* Ge4Ir4O5 (P-1): DFT (r2SCAN) unit cell volume 433.2 Å³, number of formula units Z 2, volume per atom 16.66 Å³
* Zn₃TlInSe₆ (R3): DFT-PBEsol cell volume (hexagonal axes, 33 atoms) 829.3 Å³
* GdYGe₂ (Amm2): PET-OMat-S (machine-learned potential) unit cell volume 187.7 Å³, number of formula units Z 2, volume per atom 23.47 Å³
* L10 NiFe: DFT-PBE cell volume V 22.91 Å³, number of formula units Z 1
* CsRbV₂F₆ (Fm-3m): r2SCAN+U conventional cell volume 608.4 Å³, number of formula units Z 4
* LiNiPO₄ (Pnma): revPBE unit-cell volume 292.3 Å³, number of atoms in the cell 28, volume per atom 10.44 Å³
* YPd₂Al (R-3m): optB88-vdW unit cell volume (hexagonal axes) 227.8 Å³, number of formula units Z 3
* CaYAg₂Ga₄ (Amm2): PET-MAD-S 1.6 (machine-learned potential) cell volume V (Z = 2) 312.8 Å³
* K₅O (Pmmn): DFT (r2SCAN) conventional cell volume (Z = 2) 633.5 Å³
* Mn2Sc3AlO8 (P4332): r2SCAN+U cell volume V 654.1 Å³, number of formula units Z 4
* InGa₃Sb₃As (Amm2): DFT-PBEsol unit cell volume 457.3 Å³, number of formula units Z 2, volume per atom 28.58 Å³
* SrCaCdAsP (Cmc2₁): DFT (r2SCAN) unit-cell volume 515.2 Å³, number of formula units Z 4
* KNa2BP2 (I4/mmm): DFT-PBEsol unit-cell volume 305.2 Å³, number of atoms in the cell 12
* ScZn2 (P6/mmm): PET-OMat-S (machine-learned potential) cell volume V (Z = 1) 52.70 Å³, volume per atom 17.57 Å³
* SiS (Cmc2₁): rVV10 conventional cell volume (8 atoms) 179.4 Å³
* CdZn₂S₃ (P3m1): DFT-PBE cell volume V (Z = 2) 264.3 Å³
* LaI₃ (P6₃/m): DFT (r2SCAN) unit cell volume 328.6 Å³, number of atoms in the cell 8, volume per atom 41.07 Å³
* SnHg₂TeSSe (P2₁): MACE-MPA-0 (machine-learned potential) volume of the unit cell 420.6 Å³, number of atoms in the cell 12
* Cd₃Zn₂Se₂Te₃ (Imm2): DFT (LDA) unit cell volume (20 atoms) 569.5 Å³, volume per atom 28.48 Å³
* Cr₃MnFe₄Al₈Si₈ (Cmm2): DFT (r2SCAN) unit cell volume 579.8 Å³, number of formula units Z 2
* Ge₂SnSiO₈ (P1): MACE-MPA-0 (machine-learned potential) volume of the unit cell 204.4 Å³, number of formula units Z 1
* Ta₂WIr (Fm-3m): SevenNet-l3i5 (machine-learned potential) volume of the unit cell (Z = 4) 265.4 Å³
* Ag₂CaGeS₂Se₂ (Fmm2): DFT-PBEsol volume of the unit cell (Z = 4) 778.9 Å³
* Pb3Sn2SSe4 (R3m): DFT-PBEsol unit-cell volume (hexagonal axes) 810.0 Å³, number of atoms in the cell 30
* L11 PtPd: PET-MAD-S 1.6 (machine-learned potential) unit cell volume (hexagonal axes) 90.68 Å³, number of atoms in the cell 6
* In₂GaAlN₄ (P3m1): BEEF-vdW conventional cell volume 109.7 Å³, number of formula units Z 1
* AgInSn (Ima2): DFT-PBEsol unit cell volume 267.6 Å³, number of atoms in the cell 12, volume per atom 22.30 Å³
* Cs₃KZn₂Sn₂ (Pm): DFT (r2SCAN) unit cell volume 335.6 Å³, number of formula units Z 1, volume per atom 41.95 Å³
* Ba₄Fe₄O₉ (Pmmm): r2SCAN+U cell volume V (17 atoms) 259.1 Å³
* Sc₃CoAg₂ (P4/mmm): DFT-PBEsol volume of the unit cell (Z = 1) 106.3 Å³
* GePt₂S₄Se₂ (P3m1): rev-vdW-DF2 volume of the conventional unit cell (9 atoms) 177.6 Å³
* Cu₂CdGeTe₂Se₂ (Fmm2): PET-MAD-S 1.6 (machine-learned potential) unit cell volume 827.2 Å³, number of atoms in the cell 32, volume per atom 25.85 Å³